First-principles data

According to GGA-PBEsol, monoclinic ZnGa6SiN8 in Pm has a volume of the unit cell (16 atoms) of 177.7 Å³ and a volume per atom of 11.11 Å³.
At the GGA-PBE level, Au2Zn in Fd-3m shows a volume of the unit cell of 465.5 Å³ and a number of atoms in the cell of 24.
At the r²SCAN level, tetragonal BaIr2Zn2 in I4/mmm shows a volume of the unit cell of 201.1 Å³ and a number of atoms in the cell of 10.
At the r2SCAN+D3(BJ) level, monoclinic HfSeTe in C2 shows a volume of the unit cell (Z = 4) of 348.3 Å³ and a volume per atom of 29.02 Å³.
According to PET-OMat-S (machine-learned potential), monoclinic Co4NiCu2 in C2/m has a volume of the unit cell of 155.9 Å³ and a number of formula units Z of 2.
According to AM05, cubic Ni in Fm-3m has a volume of the unit cell (4 atoms) of 41.34 Å³ and a volume per atom of 10.34 Å³.
At the r²SCAN level, hexagonal CrB5 in P-6m2 shows a volume of the unit cell (18 atoms) of 136.8 Å³.
According to r²SCAN, monoclinic MgSnSiO5 in C2/c has a volume of the unit cell (Z = 4) of 364.5 Å³ and a volume per atom of 11.39 Å³.